DFT results

1. TiRuCoGe in F-43m: WC (remark: other calculations of this phase find no net moment) magnetic moment 0.98 μB per formula unit
2. BaRh2Pb3 in P6/mmm: r²SCAN total magnetic moment 0.00 μB per formula unit
3. tetragonal thallium indium ditelluride: r²SCAN net moment per formula unit 0.00 μB
4. Ti3Pd2Zn in Pmmm: r²SCAN net moment 0.00 μB per formula unit
5. Li12BaSr4 in P-6m2: r²SCAN net moment 0.88 μB/formula unit
6. MgNiFe2Te4 in I-42m: r²SCAN total spin moment 0.00 μB/formula unit
7. Hg2BeTe3 in Cmc21: r²SCAN+rVV10 net magnetic moment 0.00 μB per formula unit
8. Bi3PdTa12O36 in P1: HSEsol (remark: the magnetic order is undecided) magnetic moment per formula unit 1.00 μB
9. BaSn2WO6 in R-3: r²SCAN total magnetic moment per formula unit 0.00 μB
10. Cs2PdC2 in P-3m1: r²SCAN magnetic moment 0.00 μB per formula unit
11. MgCoO2 in P21/m: r²SCAN+U magnetic moment per formula unit 0.00 μB
12. Pt4AlTe4Br3 in P-3m1: r²SCAN+rVV10 magnetic moment 0.00 μB per formula unit
13. Ti4FeCu3 in P4/mmm: GGA-PBEsol (remark: another spin order may be lower) total spin moment 1.36 μB per formula unit
14. Ru2Pt4CoCu in C222: LDA (remark: another spin order may be lower) magnetic moment per formula unit 1.44 μB
15. MgGeBi2 in I-42d: r²SCAN+rVV10 net moment 0.00 μB/formula unit
16. AcAg2HgF8 in P-1: r²SCAN magnetic moment per formula unit 1.00 μB